DFT results

1. intermetallic Ni5Au (P4/mmm): EAM (force field) lowest optical phonon at the zone centre (negative if imaginary) 68.12 cm⁻¹
2. Hf2ZnIn (P4/mmm): DFT-r2SCAN (remark: metallic, and in good metals electrons carry most of the heat) electronic thermal conductivity by Wiedemann Franz at 300 K 18 W/(m K), bulk over shear modulus 2.33, longitudinal sound speed 3.91 km/s, transverse sound speed 2.04 km/s, mean sound speed 2.29 km/s, Debye temperature 253 K, minimum lattice thermal conductivity 0.61 W/(m K)
3. SrB4O7 (Pmn21), (100) surface, ending in B over 2 O, from the bulk band edges: DFT-HSE06 surface electron affinity -0.11 eV
4. Ti2ON2 (P1): DFT-r2SCAN bulk modulus 231 GPa
5. lanthanum yttrium ruthenium phosphide (La3YRu8P8) (P4/mmm): DFT-r2SCAN states at the Fermi level 0.44 per eV per atom
6. Hf4Ru5Zn (P4/mmm), at 15 GPa: DFT-r2SCAN change in volume -6.154 %
7. CdHgZn4Se2Te4 (C2): MACE-MPA-0 (machine-learned potential) energy of formation -0.48 eV/atom
8. Ta19.6Hf8.4Ba3.1O68.9 glass: r2SCAN with HSE06's shift (remark: a learned potential made the glass) computed Tauc gap 4.921 eV, refractive index at 633 nm 2.050